Computed values

1. triclinic H₁₆O₄P₂Sn₆ in P1̄: rVV10 cell volume V (28 atoms) 421.2 Å³, volume per atom 15.04 Å³
2. stannite Cu2CdSiTe4 in I-42m: r2SCAN meta-GGA volume of the conventional unit cell 448.0 Å³, number of formula units Z 2
3. orthorhombic Cl₃EuLi in Pnma: r2SCAN meta-GGA unit-cell volume 433.4 Å³, number of formula units Z 4, volume per atom 21.67 Å³
4. tetragonal Al₂Ti₃W in P4/mmm: optB86b-vdW cell volume V 95.98 Å³, number of formula units Z 1, volume per atom 16.00 Å³